crystal; space group; system; functional; result
Cu2O4Zn; C2/c; neutral Cu on the Zn site, pure-element reservoirs, 28-atom supercell; PET-OMat-S (machine-learned potential); defect formation energy 1.84 eV
Hf3Pd2Ru; P4/mmm; -; PET-OMat-S (machine-learned potential); lowest optical phonon at the zone centre (negative if imaginary) 51.54 cm⁻¹